Simulation summary

formula & space group & system & method & remark & result \\
\hline
hafnium niobium silicide Hf$_2$Nb$_3$Si$_4$ & Pnma, #62 & (010) surface plane & DFT (r2SCAN) & on (010), next to Hf and Nb & E$_a$(CH$_4$(g) dissociative adsorption, r2SCAN) 0.96 eV; energy of the CH$_4$ dissociation transition state with the r2SCAN functional 0.96 eV; CH$_4$ dissociated-state energy with the fragments next to each other (r2SCAN meta-GGA) 0.31 eV \\
intermetallic Y$_3$Cu$_{11}$ & Immm, #71 & (100) surface plane & DFT (r2SCAN) & on (100), C next to Y, H to Cu and Y & E$_a$(CH$_4$(g) dissociative adsorption, r2SCAN) 0.857 eV; E$_a$(CH$_4$* dissociation, r2SCAN) 1.10 eV; energy of the CH$_4$ dissociation transition state with the r2SCAN functional 0.86 eV \\